Formula, Space group, System, Functional, Remark, Result
CuAu₂PS₄, "P1, No. 1", -, r2SCAN, -, pressure derivative of the band gap -141 meV/GPa; theoretical slope of Eg versus the natural logarithm of volume 4.13 eV; theoretical dE_g^dir/d ln V 2.67 eV; B 29.2 GPa
Li₅VO₄, "P1̄, No. 2", -, r2SCAN+U, -, V-site Vzz -5.22 ×10²¹ V/m²; EFG asymmetry (V) 0.96; magnitude of the V quadrupole coupling constant 6.57 MHz; frequency of the uppermost V NQR line 1.27 MHz
SrTe₂O₇, "Imma, No. 74", -, r2SCAN, -, atomic volume 14 Å³/atom
platinum diselenide, "R3̄m, No. 166", at 300 K, r2SCAN+rVV10, -, frequency below which phonons contribute 50% of κL 62 cm-1; frequency below which phonons contribute 90% of κL 114 cm-1
LaMgCo, "P1̄, No. 2", -, r2SCAN, -, net spin moment 0.4 Bohr magnetons per atom
Sr₃Rh₄Si₄, "I4̄3m, No. 217", -, r2SCAN, -, imaginary dielectric function ε2 (interband only) at 3 eV 9.6; imaginary dielectric function ε2 (interband only) at 5 eV 6.7
MgAg₂GeS₄, "I4̄, No. 82", -, DSH+SOC, -, theoretical maximum bandgap in the neighbourhood of the Fermi energy 3.024 eV; theoretical energy gap between occupied and unoccupied states 3.024 eV
Sr₃Ga₃Ge₂SbO₁₄, "P321, No. 150", "neutral V_Sr, Sr-rich", r2SCAN, -, change in net magnetic moment 0.0 Bohr magnetons
PrSmO₂Cl₂, "P4mm, No. 99", -, r2SCAN shifted to the HSE06 gap, -, refractive index for 589 nm light polarised normal to the c axis 2.03; index of refraction along c at a wavelength of 589 nm 1.99
Sc₃In, "P6₃/mmc, No. 194", on the lattice of Ti3In, HSE12s, -, density of electronic states g(E) within roughly 0.2 eV on either side of the Fermi level 1.319 states/eV per atom
MgTa₂B₆, "P6/mmm, No. 191", -, GAM, -, lowest zone-center optical phonon frequency (negative if imaginary) 217.7 cm-1
Sr₂ScAg₃, "P4/mmm, No. 123", -, HSE06, -, density of electronic states g(E) within roughly 0.2 eV on either side of the Fermi level 0.671 states/eV per atom
Pd12Au3Al, P4/mmm, -, r2SCAN, -, nearest-neighbour Pd–Al distance 2.69 Å; shortest Pd–Pd bond length 2.69 Å; nearest-neighbour Pd–Au distance 2.80 Å
Tl₃CaIn₃I₈, "R3̄m, No. 166", -, r2SCAN+rVV10, -, In-site Vzz 1.31 ×10²¹ V/m²; EFG asymmetry (In) 0.45; magnitude of the In quadrupole coupling constant 24.5 MHz; frequency of the uppermost In NQR line 4.01 MHz
PdCuAg₁₄, "Amm2, No. 38", -, r2SCAN, -, resistivity–mean free path product along the worst axis 13.0 ×10⁻¹⁶ Ω m²
C₆H₁₂N₄O₈Sn, "P1̄, No. 2", -, r2SCAN+D3(BJ), without LO-TO splitting, top zone-centre optical mode 3380 cm-1